{"compound": "Nb8Ge", "space_group": "Fmmm", "method": "DFT (r2SCAN)", "remark": "the crystal is unstable", "exothermicity of the H2 uptake reaction [eV per molecule]": 1.59}
{"compound": "diamond-cubic carbon", "system": "diffusion of interstitial Ti, q = 0", "method": "hybrid DFT (HSE06)", "3D migration barrier [eV]": 1.40}